Within HSE06, RbYPuBr6 (space group P-31c, No. 163) is found to have a calculated minimum direct energy gap of 1.66 eV. Within HSE06, a tellurium monovacancy (V(Te)) in ordered Sr0.5Ca0.5Te0.5Se0.5 (space group R3m, No. 160) (remark: further charges may be stable) is found to have a charge-state transition level (2+/1+) referenced to the VBM of 1.26 eV, a charge-state transition level (2+/1+) under the CBM of 1.15 eV, a charge-state transition level (1+/0) referenced to the VBM of 2.09 eV and a charge-state transition level (1+/0) under the CBM of 0.32 eV.